Calculated properties

Q: What does r2SCAN+rVV10 give for ordered SnSe<sub>0.8</sub>S<sub>0.2</sub> [I4/mmm]?
A: The formation energy is -0.43 eV/atom.